Within r2SCAN + SOC, tetradymite (Bi₁₄Te₁₃S₈) is found to have a r2SCAN gap with SOC of 0.09 eV.